Calculated properties

compound & symmetry & theory & result \\
\hline
ZnFeGeO₄ & P4₁22 & r2SCAN+U & DOS effective mass md* of the conduction band 0.31 m0; conduction-band effective DOS at 300 K 4.4e+18 cm⁻³; energy separation to the next conduction band of the same spin 1.66 eV; effective mass (holes) 7.2 m0; DOS effective mass m*_DOS (holes) 5.7 m0; VB effective density of states at 300 K 3.4e+20 cm⁻³ \\
ordered Na₀.₈Li₀.₂Cl & C2/m & r2SCAN meta-GGA & DOS effective mass md* of the conduction band 0.42 m0; conduction-band effective DOS at 300 K 6.8e+18 cm⁻³; E_CB2 − E_CB1 2.03 eV; effective mass (holes) 3.1 m0; DOS effective mass m*_DOS (holes) 7.2 m0; VB effective density of states at 300 K 4.8e+20 cm⁻³ \\
KBaAs & P63/mmc & r2SCAN+rVV10 & DOS effective mass md* of the conduction band 0.58 m0; conduction-band effective DOS at 300 K 1.1e+19 cm⁻³; E_CB2 − E_CB1 0.34 eV; effective mass (holes) 0.27 m0; DOS effective mass m*_DOS (holes) 0.33 m0; VB effective density of states at 300 K 4.7e+18 cm⁻³ \\
RbNa₂SbS₄ & I4̄2m & r2SCAN+rVV10 & DOS effective mass md* of the conduction band 1.0 m0; conduction-band effective DOS at 300 K 2.6e+19 cm⁻³; E_CB2 − E_CB1 1.85 eV; effective mass (holes) 2.5 m0; DOS effective mass m*_DOS (holes) 5.0 m0; VB effective density of states at 300 K 2.8e+20 cm⁻³ \\
Fr6SnCl8 & R-3 & r2SCAN+rVV10 & DOS effective mass md* of the conduction band 1.4 m0; conduction-band effective DOS at 300 K 4.3e+19 cm⁻³; E_CB2 − E_CB1 0.33 eV; effective mass (holes) 23 m0; DOS effective mass m*_DOS (holes) 12 m0; VB effective density of states at 300 K 9.8e+20 cm⁻³ \\
LaAuOSe & P4bm & r2SCAN meta-GGA & DOS effective mass md* of the conduction band 0.35 m0; conduction-band effective DOS at 300 K 5.3e+18 cm⁻³; E_CB2 − E_CB1 0.21 eV; effective mass (holes) 0.75 m0; DOS effective mass m*_DOS (holes) 1.7 m0; VB effective density of states at 300 K 5.5e+19 cm⁻³ \\
C12H8Cl2FeN4 & P21/c & r2SCAN+rVV10 & DOS effective mass md* of the conduction band 4.6 m0; conduction-band effective DOS at 300 K 2.5e+20 cm⁻³; energy separation to the next conduction band of the same spin 0.00 eV; DOS effective mass m*_DOS (holes) 21 m0; VB effective density of states at 300 K 2.4e+21 cm⁻³; energy offset ΔE to the next same-spin valence band 0.00 eV \\
Ca₂NiWO₆ & C2/m & r2SCAN+U & DOS effective mass md* of the conduction band 12 m0; conduction-band effective DOS at 300 K 1.1e+21 cm⁻³; energy separation to the next conduction band of the same spin 0.00 eV; effective mass (holes) 2.8 m0; DOS effective mass m*_DOS (holes) 4.6 m0; VB effective density of states at 300 K 2.4e+20 cm⁻³ \\
ZnCoO(PO4) & P-1 & r2SCAN+U & DOS effective mass md* of the conduction band 5.5 m0; conduction-band effective DOS at 300 K 3.2e+20 cm⁻³; energy separation to the next conduction band of the same spin 0.03 eV; effective mass (holes) 4.2 m0; DOS effective mass m*_DOS (holes) 6.5 m0; VB effective density of states at 300 K 4.2e+20 cm⁻³ \\
Rb₂YF₅ & Pnma & r2SCAN meta-GGA & DOS effective mass md* of the conduction band 0.52 m0; conduction-band effective DOS at 300 K 9.5e+18 cm⁻³; E_CB2 − E_CB1 0.83 eV; effective mass (holes) 16 m0; DOS effective mass m*_DOS (holes) 16 m0; VB effective density of states at 300 K 1.6e+21 cm⁻³ \\
FeTe₃O₇Cl & P2₁/c & r2SCAN+U+rVV10 & DOS effective mass md* of the conduction band 16 m0; conduction-band effective DOS at 300 K 1.6e+21 cm⁻³; energy separation to the next conduction band of the same spin 0.00 eV; effective mass (holes) 4.7 m0; DOS effective mass m*_DOS (holes) 5.9 m0; VB effective density of states at 300 K 3.6e+20 cm⁻³ \\
buetschliite-type K₂Mn(SeO₃)₂ & - & r2SCAN+U & DOS effective mass md* of the conduction band 8.7 m0; conduction-band effective DOS at 300 K 6.5e+20 cm⁻³; energy separation to the next conduction band of the same spin 0.03 eV; effective mass (holes) 2.3 m0; DOS effective mass m*_DOS (holes) 4.9 m0; VB effective density of states at 300 K 2.8e+20 cm⁻³ \\
SiH & P3̄m1 & r2SCAN+rVV10 & DOS effective mass md* of the conduction band 2.0 m0; conduction-band effective DOS at 300 K 7.2e+19 cm⁻³; E_CB2 − E_CB1 1.20 eV; effective mass (holes) 0.50 m0; DOS effective mass m*_DOS (holes) 1.8 m0; VB effective density of states at 300 K 6.1e+19 cm⁻³ \\
TlTcHBr₆ & P1 & r2SCAN+rVV10 & DOS effective mass md* of the conduction band 7.2 m0; conduction-band effective DOS at 300 K 4.9e+20 cm⁻³; energy separation to the next conduction band of the same spin 0.09 eV; effective mass (holes) 6.0 m0; DOS effective mass m*_DOS (holes) 7.4 m0; VB effective density of states at 300 K 5e+20 cm⁻³ \\
C₁₄H₁₈Cl₂N₂O₂ & P1̄ & r2SCAN+rVV10 & DOS effective mass md* of the conduction band 4.2 m0; conduction-band effective DOS at 300 K 2.1e+20 cm⁻³; E_CB2 − E_CB1 0.85 eV; effective mass (holes) 4.0 m0; DOS effective mass m*_DOS (holes) 4.0 m0; VB effective density of states at 300 K 2e+20 cm⁻³ \\
CsTl₅O₈ & C2/m & r2SCAN meta-GGA & DOS effective mass md* of the conduction band 0.28 m0; conduction-band effective DOS at 300 K 3.8e+18 cm⁻³; E_CB2 − E_CB1 2.65 eV; effective mass (holes) 4.2 m0; DOS effective mass m*_DOS (holes) 9.7 m0; VB effective density of states at 300 K 7.6e+20 cm⁻³ \\
C₂₂H₁₆O & P1̄ & r2SCAN+rVV10 & DOS effective mass md* of the conduction band 14 m0; conduction-band effective DOS at 300 K 1.3e+21 cm⁻³; E_CB2 − E_CB1 0.02 eV; effective mass (holes) 3.9 m0; DOS effective mass m*_DOS (holes) 3.2 m0; VB effective density of states at 300 K 1.4e+20 cm⁻³ \\
Li₂ZnSiSe₄ & Pc & r2SCAN meta-GGA & DOS effective mass md* of the conduction band 2.6 m0; conduction-band effective DOS at 300 K 1.1e+20 cm⁻³; E_CB2 − E_CB1 0.00 eV; effective mass (holes) 1.2 m0; DOS effective mass m*_DOS (holes) 1.7 m0; VB effective density of states at 300 K 5.8e+19 cm⁻³ \\
CsLuMnS3 & Cmcm & r2SCAN+rVV10 & DOS effective mass md* of the conduction band 4.5 m0; conduction-band effective DOS at 300 K 2.4e+20 cm⁻³; energy separation to the next conduction band of the same spin 0.02 eV; effective mass (holes) 5.0 m0; DOS effective mass m*_DOS (holes) 9.0 m0; VB effective density of states at 300 K 6.7e+20 cm⁻³ \\
Rb2Co2O3 & Pnma & r2SCAN+U & DOS effective mass md* of the conduction band 0.51 m0; conduction-band effective DOS at 300 K 9e+18 cm⁻³; energy separation to the next conduction band of the same spin 0.42 eV; energy distance to the bottom of the conduction band of opposite spin 0.18 eV; effective mass (holes) 4.5 m0; DOS effective mass m*_DOS (holes) 5.5 m0 \\
AlTeBr & C2/m & r2SCAN+rVV10 & DOS effective mass md* of the conduction band 0.85 m0; conduction-band effective DOS at 300 K 2e+19 cm⁻³; E_CB2 − E_CB1 1.25 eV; effective mass (holes) 0.91 m0; DOS effective mass m*_DOS (holes) 1.6 m0; VB effective density of states at 300 K 4.9e+19 cm⁻³ \\
C₄H₉Li₂MoNO₉ & C2/m & r2SCAN+U+rVV10 & DOS effective mass md* of the conduction band 13 m0; conduction-band effective DOS at 300 K 1.1e+21 cm⁻³; E_CB2 − E_CB1 0.09 eV; effective mass (holes) 5.9 m0; DOS effective mass m*_DOS (holes) 6.3 m0; VB effective density of states at 300 K 4e+20 cm⁻³ \\
C₁₄H₁₁DyN₂O₁₁ & P1̄ & r2SCAN+rVV10 & DOS effective mass md* of the conduction band 5.5 m0; conduction-band effective DOS at 300 K 3.3e+20 cm⁻³; E_CB2 − E_CB1 0.14 eV; effective mass (holes) 45 m0; DOS effective mass m*_DOS (holes) 16 m0; VB effective density of states at 300 K 1.6e+21 cm⁻³ \\
TlHgIrF6 & P-31c & r2SCAN meta-GGA & DOS effective mass md* of the conduction band 1.8 m0; conduction-band effective DOS at 300 K 6.1e+19 cm⁻³; E_CB2 − E_CB1 0.14 eV; effective mass (holes) 7.5 m0; DOS effective mass m*_DOS (holes) 8.0 m0; VB effective density of states at 300 K 5.7e+20 cm⁻³ \\
SrCaNI & R3m & r2SCAN+rVV10 & DOS effective mass md* of the conduction band 1.3 m0; conduction-band effective DOS at 300 K 3.8e+19 cm⁻³; E_CB2 − E_CB1 1.08 eV; effective mass (holes) 12 m0; DOS effective mass m*_DOS (holes) 28 m0; VB effective density of states at 300 K 3.6e+21 cm⁻³ \\
vanadium oxydifluoride (VOF₂) & Cc & r2SCAN+U & DOS effective mass md* of the conduction band 8.6 m0; conduction-band effective DOS at 300 K 6.4e+20 cm⁻³; energy separation to the next conduction band of the same spin 0.00 eV; effective mass (holes) 15 m0; DOS effective mass m*_DOS (holes) 22 m0; VB effective density of states at 300 K 2.6e+21 cm⁻³ \\
Na₂CaNpTe₄ & P2/m & r2SCAN+rVV10 & DOS effective mass md* of the conduction band 2.7 m0; conduction-band effective DOS at 300 K 1.1e+20 cm⁻³; energy separation to the next conduction band of the same spin 0.08 eV; effective mass (holes) 1.3 m0; DOS effective mass m*_DOS (holes) 3.2 m0; VB effective density of states at 300 K 1.5e+20 cm⁻³ \\
Rb₄Cu₂BiSb & Amm2 & r2SCAN+rVV10 & DOS effective mass md* of the conduction band 0.28 m0; conduction-band effective DOS at 300 K 3.6e+18 cm⁻³; E_CB2 − E_CB1 0.26 eV; effective mass (holes) 1.3 m0; DOS effective mass m*_DOS (holes) 3.5 m0; VB effective density of states at 300 K 1.6e+20 cm⁻³ \\
Eu₂DyNbO₆ & I4/m & r2SCAN meta-GGA & DOS effective mass md* of the conduction band 1.8 m0; conduction-band effective DOS at 300 K 5.9e+19 cm⁻³; energy separation to the next conduction band of the same spin 0.00 eV; energy distance to the bottom of the conduction band of opposite spin 0.08 eV; DOS effective mass m*_DOS (holes) 28 m0; VB effective density of states at 300 K 3.8e+21 cm⁻³ \\
orthorhombic potassium tetrafluoroborate & - & r2SCAN meta-GGA & DOS effective mass md* of the conduction band 0.60 m0; conduction-band effective DOS at 300 K 1.2e+19 cm⁻³; E_CB2 − E_CB1 1.79 eV; effective mass (holes) 26 m0; DOS effective mass m*_DOS (holes) 26 m0; VB effective density of states at 300 K 3.3e+21 cm⁻³ \\
barium digermanide (BaGe₂) & P4₃32 & r2SCAN meta-GGA & DOS effective mass md* of the conduction band 2.6 m0; conduction-band effective DOS at 300 K 1.1e+20 cm⁻³; E_CB2 − E_CB1 0.00 eV; effective mass (holes) 0.26 m0; DOS effective mass m*_DOS (holes) 0.84 m0; VB effective density of states at 300 K 1.9e+19 cm⁻³ \\
rubidium pentahydrogen diphosphate (RbH₅P₂O₈) & C2/c & r2SCAN meta-GGA & DOS effective mass md* of the conduction band 0.52 m0; conduction-band effective DOS at 300 K 9.3e+18 cm⁻³; E_CB2 − E_CB1 1.63 eV; effective mass (holes) 25 m0; DOS effective mass m*_DOS (holes) 25 m0; VB effective density of states at 300 K 3.2e+21 cm⁻³ \\